DFT results

r2SCAN+rVV10 gives BeSiSb2 in P-4m2 a volume of the conventional unit cell of 97.24 Å³, a number of formula units Z of 1 and a volume per atom of 24.31 Å³.

GGA-PBEsol gives La8Pt2Se2TeS3 in C2/m, #12 a unit cell volume of 859.1 Å³, a number of formula units Z of 2 and a volume per atom of 26.85 Å³.

r2SCAN+U gives MnTi2O6 in Pnnm, #58 a unit cell volume of 181.3 Å³, a number of atoms in the cell of 18 and a volume per atom of 10.07 Å³.

r²SCAN predicts that GaBP2 in P-4m2, #115 has a unit cell volume (Z = 1) of 62.58 Å³ and a volume per atom of 15.64 Å³.

GGA-PBEsol gives UCr2 in Fd-3m, #227 a cell volume V (Z = 8) of 343.2 Å³ and a volume per atom of 14.30 Å³.

r2SCANh predicts that ZnIn7Ga24N32 in P-43m has a unit cell volume (Z = 1) of 777.6 Å³ and a volume per atom of 12.15 Å³.

r2SCAN+U gives LuCuO3 in P2_12_12_1, #19 a volume of the conventional unit cell of 711.6 Å³ and a number of atoms in the cell of 60.

r²SCAN predicts that Co4Rh2O9 in P-3c1, #165 has a unit cell volume of 273.9 Å³, a number of formula units Z of 2 and a volume per atom of 9.130 Å³.

SevenNet-0 (machine-learned potential) gives monoclinic hafnium oxide in P2_1/c, #14 a volume of the conventional unit cell (12 atoms) of 139.6 Å³.

GGA-PBEsol gives C15 TiCo2 a unit-cell volume of 282.7 Å³, a number of atoms in the cell of 24 and a volume per atom of 11.78 Å³.

r2SCAN+U predicts that LiCoSbO4 in Imma has a conventional cell volume of 311.1 Å³ and a number of formula units Z of 4.

r²SCAN gives Mg2SiS4 in Pnma, #62 a volume of the conventional unit cell of 668.9 Å³ and a number of atoms in the cell of 28.

r2SCAN+rVV10 gives rubidium tin bromide (RbSnBr3) in Cmcm, #63 a unit cell volume (Z = 4) of 687.6 Å³.

GGA-PBE gives ordered Mg0.75Zn0.25O in Cmmm, #65 a unit cell volume of 156.0 Å³ and a number of atoms in the cell of 16.

PET-OMat-S (machine-learned potential) predicts that Se2MoO9 in Cmmm has a cell volume V of 322.6 Å³ and a number of atoms in the cell of 24.

r²SCAN predicts that SmZn4As4 in P-3m1, #164 has a unit-cell volume of 195.5 Å³, a number of atoms in the cell of 9 and a volume per atom of 21.72 Å³.